Computed values

compound; theory; remark; hole barrier from RbHoS2 into CuInSe2 [eV]; electron barrier from CuInSe2 into RbHoS2 [eV]
rhombohedral RbHoS2(10-14)/tetragonal CuInSe2(110) interface; r2SCAN+rVV10 with HSE06 band edges; 4f levels left out; -1.10; 1.31